Computed values

PBEsol predicts that TiHf$_2$C$_3$ (P$\bar{3}$m1) has a lowest zone-center optical phonon frequency (negative if imaginary) of 125.7 cm-1, a phonon-limited basal-plane resistivity at room temperature of 15.24 micro-ohm cm, a phonon contribution to the c-axis resistivity at room temperature of 13.61 micro-ohm cm, an electron-phonon coupling strength λ of 0.212 and an average distance an electron travels between collisions at room temperature of 20.36 nm. GFN1-xTB (tight binding) predicts that SnGe$_3$ (P$\bar{3}$m1) (under biaxial strain of +4.5% in the (0001) plane, other dimensions fixed) has a lowest zone-center optical phonon frequency (negative if imaginary) of 35.47 cm-1. PBEsol gives MgZnPI (P3m1) (-0.8% biaxial strain in the (0001) plane) a lowest zone-center optical phonon frequency (negative if imaginary) of 58.33 cm-1. rigid-ion Morse (force field) gives rutile SnO2 (P42/mnm) (-2% biaxial strain in the (001) plane) a lowest zone-center optical phonon frequency (negative if imaginary) of 148.8 cm-1. PET-OMAD-S (machine-learned potential) predicts that tetragonal LaOCl (P4/nmm) has a lowest zone-center optical phonon frequency (negative if imaginary) of 56.62 cm-1. PBE gives YCa (Pm$\bar{3}$m) (uniaxial strain ∥ [110]: -2%) a lowest zone-center optical phonon frequency (negative if imaginary) of 170.9 cm-1. LDA gives InGaAs2 (R-3m) a lowest zone-center optical phonon frequency (negative if imaginary) of 84.04 cm-1. PBEsol gives NiAs-type ScTe (uniaxial strain ∥ [0001]: -2.4%) a lowest zone-center optical phonon frequency (negative if imaginary) of 122.4 cm-1, a phonon-limited basal-plane resistivity at room temperature of 59.84 micro-ohm cm, a phonon contribution to the c-axis resistivity at room temperature of 31.36 micro-ohm cm, an electron-phonon coupling strength λ of 0.352 and an average distance an electron travels between collisions at room temperature of 4.323 nm. revPBE predicts that AlCuAg (F$\bar{4}$3m) has a lowest zone-center optical phonon frequency (negative if imaginary) of 160.1 cm-1. revPBE gives L12 ZrIr3 (Pm-3m) a lowest zone-center optical phonon frequency (negative if imaginary) of 136.5 cm-1. PET-OMAD-S (machine-learned potential) gives Al$_2$ScYN$_4$ (R$\bar{3}$m) a lowest zone-center optical phonon frequency (negative if imaginary) of 107.4 cm-1, an average κ$_L$ at room temperature of 8.988 W/mK, a lattice thermal conductivity κ$_⊥$ (normal to c) at room temperature of 10.15 W/mK, a κ$_L$,c(300 K) of 6.670 W/mK and a lattice thermal conductivity (κ$_{xx}$ + κ$_{yy}$ + κ$_{zz}$)/3 at room temperature with one isotope per element of 8.989 W/mK. PBEsol gives MgGeN$_2$ (R$\bar{3}$m) a lowest zone-center optical phonon frequency (negative if imaginary) of 213.6 cm-1, an average ε$_∞$ of 6.296, a mean linear thermal expansivity at room temperature of 8.970 ppm/°C, an α$_{⊥c}$(300 K) of 8.876 ppm/°C, a linear thermal expansivity along c at room temperature of 9.159 ppm/°C and an average Grüneisen parameter at room temperature of 1.658. GFN1-xTB (tight binding) predicts that AlAs (uniaxial strain ∥ [001]: -1.6%) has a lowest zone-center optical phonon frequency (negative if imaginary) of 338.4 cm-1. PBEsol gives ZnO (F$\bar{4}$3m) ((111)-plane biaxial strain: +1.5%) a lowest zone-center optical phonon frequency (negative if imaginary) of 369.8 cm-1, an average κ$_L$ at room temperature of 52.53 W/mK, a lattice thermal conductivity κ$_⊥$ (normal to c) at room temperature of 54.20 W/mK, a κ$_L$,c(300 K) of 49.18 W/mK and a lattice thermal conductivity (κ$_{xx}$ + κ$_{yy}$ + κ$_{zz}$)/3 at room temperature with one isotope per element of 58.19 W/mK. When unstrained ZnO (P63mc) is measured, the thermal conductivity is 54 W/(m K) (single crystal, along c, 300 K). When unstrained ZnO (wurtzite, P63mc) is measured, the thermal conductivity is 0.54 W/(cm K) (approximate value) and the thermal conductivity is 60 W/(m K) (in the basal plane). PET-OMat-S (machine-learned potential) gives MgCdZn2O4 (Amm2) a lowest zone-center optical phonon frequency (negative if imaginary) of 53.15 cm-1. PET-OMAD-S (machine-learned potential) gives Ta2PtAl5 (P4/mmm) a lowest zone-center optical phonon frequency (negative if imaginary) of 40.11 cm-1.